Computed values

## PbSi7 (Cm)
PET-OMat-S (machine-learned potential) results
volume of the unit cell: 359.7 Å³
number of atoms in the cell: 16

## AgBa2C (P1)
r2SCAN meta-GGA results
cell volume (Z = 20): 2686 Å³

## AcO4Ta (Pca21)
r2SCAN meta-GGA results
unit cell volume: 686.4 Å³
number of formula units Z: 8

## AlGaInO6Sc (R3)
SevenNet-l3i5 (machine-learned potential) results
unit cell volume (hexagonal axes, 30 atoms): 328.1 Å³
volume per atom: 10.94 Å³